DFT results

Crystal; Symmetry; Case; Theory; Remark; Result; experimental value
Mn2PdBi2; No. 44; -; r²SCAN+rVV10; -; mean atomic volume 22.4 Å³ per atom; -
CaFe2(P2O7)2; P-1; -; r²SCAN+U; -; cv at 298 K 0.677 J g⁻¹ K⁻¹; -
Sc2Au2Sn; No. 127; -; r2SCAN meta-GGA; -; "ε″ (interband, 3 eV) 14; ε″ (interband, 5 eV) 8.1"; -
EuBi2S4; No. 62; -; r2SCAN meta-GGA; -; "average phonon frequency ⟨ω⟩ 141 cm-1; Debye temperature from the first moment of the phonon density of states 270 K; largest frequency gap in the phonon band structure 0 cm-1; vibrational zero-point energy 26.2 meV per atom; cv at 298 K 0.238 J g⁻¹ K⁻¹"; -
ZnTe; P42/mnm; (100) surface, 18.5 Å film; DFT-LDA; -; surface electron affinity (EA) 4.16 eV; ZnTe (F-43m): surface electron affinity 3.5 eV (approximate value)
Y2Rh2Zn; No. 71; -; HSE06 hybrid DFT; -; bulk modulus K 110 GPa; -
O0.4545Si0.3636N0.1818 glass; -; electrons trapped by the film itself, ⟨…⟩ over sites; HSE06 hybrid DFT; "this method missed its lab check in oxides; a learned potential made the glass; HSE06 spreads holes too much in silica; often inside a band"; "vertical transition level (-1 → -2) relative to the valence band maximum 6.21 eV; vertical transition level (-1 → -2), depth below the conduction band minimum -0.75 eV"; -
CaMg3SiN4; No. 88; substitutional Al on the Mg site (AlMg), 16f site at (0.03, 0.09, 0.56); r²SCAN with HSE06 band edges; -; "transition level ε(+/0) measured from the VBM 3.53 eV; transition level ε(+/0) measured down from the CBM 0.17 eV"; -
HfZrO4; No. 7; substitutional F on the O site paired with substitutional La on the Hf site (FO–LaHf), alloy with ordered site occupancy; HSE06 hybrid DFT; "the host may rearrange around F_O–La_Hf(+2); the host may rearrange around La_Hf(+1)"; association energy (F_{O}• + La_{Hf}• → (F_{O}–La_{Hf})••, positive = bound) 0.09 eV; -
TbRhSn; P-62m; neutral Sn vacancy, Sn-rich; r2SCAN meta-GGA; -; formation energy 2.53 eV; -
face-centered cubic Co; -; (331) slab; r2SCAN meta-GGA; -; WF 4.62 eV; Co (fcc, Fm-3m): work function 5 eV
CuInAl4S8; No. 160; -; r2SCAN meta-GGA; -; "centre wavenumber of the strongest Raman band 424 cm-1; area percentage of the strongest Raman peak 23; differential Raman cross section per unit volume of the strongest line 360 ×10⁻⁹ per cm per sr; spectrally integrated Raman efficiency (all bands) 1500 ×10⁻⁹ per cm per sr; average electronic dielectric constant 6.36"; -
Zr2NiCuInSn; No. 160; H interstitial defect (H_{i}); DFT-LDA; may include the filling of a band; binding energy of a single interstitial H atom 0.01 eV; -
BaCuSn; No. 12; (010) slab, 8.7 Å thick film; r²SCAN+SOC; -; density of states within about 0.2 eV of the Fermi energy 0.414 states/eV per atom; -
Zn3Al5; P4/mmm; -; r2SCAN meta-GGA; -; "ωp 10.11 eV; Fermi velocity vF (rms) 13.6 ×10⁵ m/s; ρ0 × λ 6.97 ×10⁻¹⁶ Ω m²; minimum plasma frequency 8.87 eV; maximum plasma energy ħω_p 10.68 eV; resistivity × MFP along the best axis 6.41 ×10⁻¹⁶ Ω m²"; -
Gd2OS2; No. 14; evaluated at temperature T = 600 K; r2SCAN meta-GGA; -; "κph ∥ a 1.7 W/m-K; κ_lat (b axis) 2.1 W/m-K; LTC along the c-axis 1.8 W/m-K"; -